Simulation summary

[time-dependent LDA] B₂Fe₅Si [#140]: TDDFT principal electron energy-loss peak position = 24.5 eV